r²SCAN run on NaYbSe2 in R-3m finished: modulus of rigidity (G) = 23.9 GPa, E = 59.7 GPa, Poisson's ratio = 0.25, density = 5.86 g cm⁻³, bulk modulus −V(∂P/∂V) = 39.5 GPa, universal anisotropy index (5G_V/G_R + K_V/K_R − 6) = 0.58
r²SCAN+rVV10 run on Cd2Sn2As3P in C2 finished: ⟨ω_ph⟩ = 157 1/cm, Debye temperature θ_D from the average phonon frequency = 301 K, width of the widest forbidden frequency range between phonon bands = 47 1/cm, energy of zero-point lattice vibrations = 29.2 meV atom⁻¹, c_v at 298 K = 0.262 J/(g K)
r²SCAN run on Ti12Ga8N3F in R32, No. 155, NM calculation finished: density = 6.14 g cm⁻³, cohesive energy (E_coh) = 4.95 eV per atom, total DOS at the Fermi energy = 0.492 per eV per atom
MACE-MPA-0 (machine-learned potential) run on VRuPtAu in Pmmm, No. 47, (100) plane strained biaxially by -1.5% finished: min. optical phonon freq. at Γ (imag. as negative) = 71.14 1/cm
r²SCAN+U run on Ba5Mo2O10 in Cc, No. 9 finished: effective hole mass parallel to a = 12 mₑ, hole effective mass along the b axis = 18 mₑ
HSE06 run on amorphous O71.43Ta28.57, Au_Ta (remark: this method failed its lab check; a learned potential made the glass) finished: standard deviation of the (0/-1) charge transition level above the VBM across sites = 0.43 eV, standard deviation of the (-1/-2) charge transition level above the VBM across sites = 0.27 eV, standard deviation of the (-2/-3) charge transition level above the VBM across sites = 0.42 eV, standard deviation of the (-3/-4) charge transition level above the VBM across sites = 0.29 eV, standard deviation of the (0/-2) charge transition level above the VBM across sites = 0.25 eV, standard deviation of the (-2/-4) charge transition level above the VBM across sites = 0.29 eV
r²SCAN run on Rh2IrZn9 in P-1 finished: Rh 4d electron count per atom (filled states) = 8.8, rhodium 4d band centre (filled states only, Fermi level at zero) = -2.28 eV, Ir 5d electron count per atom (filled states) = 8.6, iridium 5d band centre (filled states only, Fermi level at zero) = -2.66 eV, Zn 3d electron count per atom (filled states) = 10, zinc 3d band centre (filled states only, Fermi level at zero) = -7.56 eV
r²SCAN run on V5Fe6Sn in Immm finished: V 3d partial density of states at the Fermi level per eV per V atom = 0.58, Fe 3d partial density of states at the Fermi level per eV per Fe atom = 0.75, Sn 5s partial density of states at the Fermi level per eV per Sn atom = 0.010, Sn 5p partial density of states at the Fermi level per eV per Sn atom = 0.11
r²SCAN run on MgIrPtGa in F-43m, No. 216 finished: reflectance (λ = 450 nm) = 44 %, reflectance (λ = 550 nm) = 52 %, reflectance (λ = 633 nm) = 55 %, reflectance (λ = 650 nm) = 56 %
r²SCAN+U+rVV10 run on CsPuVI6 in P312, No. 149 finished: magnetisation μ_0M = 0.22 T
r²SCAN+rVV10 run on BiMnSe2 in R-3m, No. 166 (remark: metallic, and in good metals electrons carry most of the heat) finished: Pugh ratio (K/G) = 4.02, P-wave velocity V_P = 3.38 km s⁻¹, transverse sound velocity = 1.46 km s⁻¹, average speed of sound = 1.65 km s⁻¹, Debye temperature (Θ_D) = 169 K, lower limit of lattice thermal conductivity = 0.41 W m⁻¹ K⁻¹
r²SCAN+rVV10 run on bcc K(110) deposited on orthorhombic Sc2Se3(001) finished: minimum atom–atom distance between film and substrate = 3.17 angstrom, interfacial dipole = -1.99 eV
r²SCAN+rVV10 run on K2PdSe2 in Immm finished: rms displacement of Se along the a axis at 298 K = 0.097 angstrom, b-axis RMS displacement of Se at 298 K = 0.092 angstrom, rms vibrational amplitude of selenium in the c direction at 298 K = 0.140 angstrom
r²SCAN+rVV10 run on Ag2MgSnSe4 in I-4 finished: elastic constant C11 = 61.8 GPa, elastic constant C12 = 47.6 GPa, elastic constant C13 = 46.2 GPa, elastic constant C33 = 58.2 GPa, elastic constant C44 = 15.9 GPa, elastic constant C66 = 19.2 GPa
r²SCAN run on Pr2Be2GeO7 in P-421m, No. 113 (remark: 4f levels left out) finished: E_above_hull = 0.0 meV atom⁻¹, density = 5.62 g cm⁻³
r²SCAN+rVV10 run on SnGe4Te4Se in R3m, No. 160 finished: κ_ph,a (300 K, r2SCAN BTE) = 2.95 W m⁻¹ K⁻¹, lattice thermal conductivity along the b axis at 300 K (BTE, r2SCAN) = 2.95 W m⁻¹ K⁻¹, c-axis κ_lat at 300 K from first-principles Boltzmann transport (r²SCAN) = 1.51 W m⁻¹ K⁻¹, MFP below which phonons contribute 50% of κ_lat at 300 K (r²SCAN, BTE) = 10.5 nm, Tr(κ_L)/3 of the isotopically pure material at 300 K (BTE, r2SCAN functional) = 2.52 W m⁻¹ K⁻¹, Γ_4ph/Γ_total of heat-carrying phonons at 300 K (r2SCAN, BTE) = 14.0 %
r²SCAN+rVV10 run on CsLaFeZr6Cl18 in P-31c, No. 163 finished: magnitude of the Zr quadrupole coupling constant = 35.7 MHz, highest zero-field quadrupole resonance frequency of the Zr nuclei = 10.7 MHz
WC run on pyrite-type platinum pernitride finished: computed min. direct gap = 1.944 eV
r²SCAN run on Mn3Si in I4/mmm finished: modulus of rigidity (G) = 101 GPa, E = 247 GPa, Poisson's ratio = 0.23, density = 6.66 g cm⁻³, bulk modulus −V(∂P/∂V) = 150 GPa, universal anisotropy index (5G_V/G_R + K_V/K_R − 6) = 0.67; vs observed: Mn3Si (β): density 6.6 g/cm³ (high-temperature form)
r²SCAN+rVV10 run on C19H13N in C2/c, No. 15 finished: mean Bader charge on carbon atoms = 0.03 e, mean Bader charge on hydrogen atoms = 0.06 e, mean Bader charge on nitrogen atoms = -1.29 e
r²SCAN run on Ag3BiO4 in Aem2 (remark: doubtful: it includes the strain energy of another functional's geometry) finished: total energy with respect to the I-42m-ordered phase = -112.4 meV atom⁻¹
r²SCAN+U run on CuPd2O3 in Cccm finished: density = 7.55 g cm⁻³, energy above the lowest-energy combination of other phases = 0 meV atom⁻¹
r²SCAN shifted to the HSE06 gap run on KPdHfF7 in Pnna, No. 52 finished: static refractive index n(0) = 1.56, high-frequency dielectric constant ε_∞ = 2.44, n at 589 nm = 1.58, birefringence Δn at long wavelengths = 0.059, Δn at 589 nm = 0.069, Abbe number = 44
HSE06 run on Ta4Rh5Sb5 in I-4, No. 82, (110) surface plane, terminated by Rh over TaSb, from the bulk band edges finished: E_vac − E_CBM = 3.35 eV
r²SCAN+U shifted to the HSE06 gap run on Co2V3W(PO4)6 in P1, No. 1 finished: static refractive index n(0) = 1.82, high-frequency dielectric constant ε_∞ = 3.31, n at 589 nm = 1.96, birefringence Δn at long wavelengths = 0.051, Δn at 589 nm = 0.122, photon energy at which the direct absorption coefficient reaches 1 μm⁻¹ = 2.16 eV
r²SCAN run on ErMg in Pm-3m finished: modulus of rigidity (G) = 25.9 GPa, E = 65.5 GPa, Poisson's ratio = 0.26, density = 5.98 g cm⁻³, bulk modulus −V(∂P/∂V) = 46.1 GPa, universal anisotropy index (5G_V/G_R + K_V/K_R − 6) = 3.3
r²SCAN+U run on FeAs3O9 in Cc, No. 9 (remark: without LO-TO splitting) finished: highest optical phonon frequency at Γ = 1006 1/cm
r²SCAN with HSE06 band edges run on Bi2Te2O5(TeO3)2 in P21/c, Bi on Te's site, site 4e at 0.18 0.64 0.07 finished: number of singly occupied orbitals in the 0 charge state = 1, number of singly occupied orbitals in the -1 charge state = 0.00
HSE06 run on Ag3AsSe3 in C2/c, No. 15 finished: computed band-gap energy = 2.01 eV
r²SCAN run on MgSn2F6 in P21/c, No. 14 finished: VB1–VB2 splitting = 0.00 eV
r²SCAN+rVV10 run on MnSbSe4 in C2/m, at 600 K finished: median v_g (heat carriers, highest-κ direction) = 1.8 km s⁻¹, median lifetime of heat-carrying phonons along the direction of highest thermal conductivity = 7.6 ps
HSE06 run on B2 NiAl in Pm-3m, Ni 2p3/2 core level finished: electron binding energy with the Fermi level taken as zero = 850.78 eV